Calculated properties

Compound; Space group; Method; Mean on-site force constant Φii of In [N/m]; Mean on-site force constant Φii of Sn [N/m]; Mean on-site force constant Φii of Mo [N/m]; Mean on-site force constant Φii of O [N/m]
tetragonal MoSnInO6; P4_2nm; r²SCAN+U; 273; 387; 474; 222